Simulation summary

Crystal; Symmetry; Method; Site moments (Pu) [μB]
Rb6PuI8; R-3; r2SCAN+U; 5.71